Calculated properties

Within HSE06+D3, triclinic C₁₆H₁₀ZnN₄O₂ (space group P-1, #2) (pressure: 2 GPa) is found to have a computed minimum direct energy gap of 3.329 eV. orthorhombic PSF₃ (space group Pmn2₁, #31) (pressure: 2 GPa) was studied in rev-vdW-DF2, where its computed minimum direct energy gap equals 4.220 eV.